DFT results

1. scandium sesquitelluride (Sc₂Te₃) (space group C2/m), (010) facet, film thickness 12.2 Å: DFT (LDA) (remark: doubtful: it includes the strain energy of another functional's geometry) surface energy 0.48 J/m2